Simulation summary

GdOs4B4 (P42/n) / DFT-r2SCAN / total magnetic moment per formula unit: 6.4 μB
Zn2SiO4 (R-3) / r2SCAN+rVV10 / net magnetic moment: 0.00 μB per formula unit
Si3 Tc5 (I4/mcm) / DFT-PBEsol / net magnetic moment per formula unit: 0.00 μB
Al10 Fe2 Sr1 (Cmcm) / DFT-r2SCAN / net moment: 0.00 μB per formula unit
As4 Mn1 Rh3 (Pm) / DFT-r2SCAN / magnetic moment: 0.00 μB per formula unit
Bi1 O6 Sb1 Sr2 (R$\bar{3}$) / DFT-HSE06 / magnetic moment per formula unit: 0.00 μB
Al2 Li3 Ni1 O6 (C2/m) / LDA+U (remark: another spin order may be lower) / total spin moment: 1.00 μB/formula unit
Fe4 O5 (Cmcm) / r2SCAN+U / net moment: 0.00 μB/formula unit
ZnC$_{4}$H$_{2}$O$_{4}$·2H$_{2}$O (P2$_{1}$/c) / r2SCAN+rVV10 / magnetic moment: 0.00 μB per formula unit
Ca3 Ir1 O6 (P2$_{1}$/c) / DFT-r2SCAN / net magnetic moment: 0.00 μB per formula unit
Na3 O4 P1 (I$\bar{4}$2m) / DFT-r2SCAN / magnetic moment: 0.00 μB/formula unit
Co3 Nb2 Ni3 (C222) / DFT-r2SCAN (remark: another spin order may be lower) / net magnetic moment per formula unit: 2.82 μB
Ga12Si36C36PN11 (Cm) / DFT-r2SCAN / net magnetic moment: 0.00 μB/formula unit
C3 Ge2 Hf1 Ta3 (P3m1) / r2SCAN+rVV10 / total spin moment: 0.00 μB/formula unit
Lu15YV16O64 (I-4m2) / DFT-r2SCAN / total magnetic moment: 0.00 μB per formula unit
Ca2 Cd1 N2 (I4/mmm) / r2SCANh / total magnetic moment: 0.00 μB per formula unit
Cr1 Li2 Se2 (P$\bar{4}$m2) / DFT (LDA) (remark: another spin order may be lower) / total magnetic moment: 4.00 μB/formula unit
Ca6 Nb16 O32 Rb1 (P2) / DFT-r2SCAN / total spin moment: 0.00 μB/formula unit
Eu1 Lu1 Se2 (R$\bar{3}$m) / DFT-r2SCAN / net magnetic moment per formula unit: 0.00 μB
B8 Ce15 N25 (R$\bar{3}$c) / DFT-r2SCAN / net moment: 9.00 μB/formula unit
C4 K1 (Pmma) / r2SCAN+rVV10 / magnetic moment: 0.00 μB per formula unit
Co2 Ga3 Mn2 (I4/mmm) / DFT-r2SCAN / total spin moment per formula unit: 0.00 μB
Hg5Ga2Ge2Se11 (P1) / DFT-r2SCAN / magnetic moment: 0.00 μB/formula unit
Cd4 O9 Ta2 (P$\bar{3}$c1) / DFT-r2SCAN / net moment: 0.00 μB per formula unit